Computed values

Compound; Space group; Case; Theory; Remark; Result
CN₅Nb₆; P-3m1; -; HSE06; -; softest optical mode frequency at q = 0 (negative if unstable) 90.36 1/cm
GeRu₂SiY; I4mm; +1% biaxial strain in the (001) plane; PET-OMat-S (machine-learned potential); -; softest optical mode frequency at q = 0 (negative if unstable) 121.4 1/cm
Al₂FeNi; P4/mmm; on the lattice of FePdAl2; HSE06; -; softest optical mode frequency at q = 0 (negative if unstable) 163.7 1/cm
NbV₄Zr; F-43m; -0.5% uniaxial strain along [111]; PBEsol; -; softest optical mode frequency at q = 0 (negative if unstable) 172.2 1/cm
O₆Sc₂Sr₃; I4/mmm; -; rigid-ion Morse (force field); -; softest optical mode frequency at q = 0 (negative if unstable) 60.20 1/cm
PdSiTe; F-43m; -; SevenNet-l3i5 (machine-learned potential); -; softest optical mode frequency at q = 0 (negative if unstable) -120.3 1/cm
Na7NbO6; R3; -; PBEsol; -; "softest optical mode frequency at q = 0 (negative if unstable) 70.53 1/cm; average high-frequency dielectric constant 3.454; direction-averaged n(0) 1.858; birefringence Δn (n_e − n_o) -0.025"
MgCd2STe2; C2; -; r2SCAN; doubtful; softest optical mode frequency at q = 0 (negative if unstable) 24.05 1/cm